DFT results

Ta5Mo [P-3m1], (10-10) surface, 4.0 Å film | r2SCAN+SOC | density of states within about 0.2 eV of the Fermi level 1.388 states/eV per atom